{"formula": "LaScAu4Al2", "sg": "R-3m, #166", "xc": "r²SCAN", "lanthanum electric field gradient (V_zz) [×10²¹ V/m²]": -1.61, "EFG asymmetry parameter η at the La site": 0.00, "magnitude of e²qQ/h at the La site [MHz]": 8.01, "highest nuclear quadrupole resonance frequency of lanthanum [MHz]": 1.72, "scandium electric field gradient (V_zz) [×10²¹ V/m²]": -0.17, "EFG asymmetry parameter η at the Sc site": 0.00}